DFT results

| compound | space group | theory | remark | result |
|---|---|---|---|---|
| WMo7O24 | R3, #146 | r2SCAN+U | - | cell volume (hexagonal axes) 1288 Å³; number of formula units Z 3 |
| SiI3 | R-3, #148 | DFT-LDA | - | cell volume (hexagonal axes, 24 atoms) 878.2 Å³ |
| zinc-blende BP | - | PBE+D3 | - | cell volume (Z = 4) 94.29 Å³; volume per atom 11.79 Å³ |
| HfScCu2Si2 | P2_1/m, #11 | DFT (PBEsol) | - | cell volume (12 atoms) 179.9 Å³ |
| NiPt3Si4 | P2_1/m, #11 | r2SCAN meta-GGA | - | cell volume 229.1 Å³; number of formula units Z 2 |
| SnO | Cmce, #64 | DFT-LDA | doubtful: it relaxed to a cell whose proportions differ from the given one's by over 8% | cell volume 261.0 Å³; number of atoms in the cell 16 |
| Sc4SnO2Se | P-6m2 | HSE06 hybrid DFT | - | cell volume 127.1 Å³; number of formula units Z 1 |
| ScPO4 | Cmcm, #63 | r2SCAN+D4 | - | cell volume (Z = 4) 279.4 Å³; volume per atom 11.64 Å³ |
| AuGaHfO3 | P-1 | r2SCAN meta-GGA | - | cell volume 659.5 Å³; number of atoms in the cell 48 |
| Ca2TaN3 | C2/c | DFT-LDA | - | cell volume (Z = 4) 353.5 Å³ |
| VBrF | I41md | r2SCAN+U | - | cell volume (Z = 8) 494.9 Å³ |
| Ta2AsP | Imm2, #44 | CHGNet 0.3.0 (machine-learned potential) | - | cell volume (8 atoms) 134.5 Å³; volume per atom 16.82 Å³ |
| Hf2NbSe6 | R-3, #148 | DFT-LDA | - | cell volume (hexagonal axes) 593.7 Å³; number of formula units Z 3 |
| CaIn2 | P6_3/mmc, #194 | DFT (PBEsol) | - | cell volume (Z = 2) 157.2 Å³; volume per atom 26.19 Å³ |
| Mo2Si3C5 | R3m, #160 | OFR2 | - | cell volume (hexagonal axes, 30 atoms) 339.3 Å³ |
| AuInNCl | R3m | PBE+D3(BJ) | - | cell volume (hexagonal axes, 12 atoms) 210.8 Å³; volume per atom 17.57 Å³ |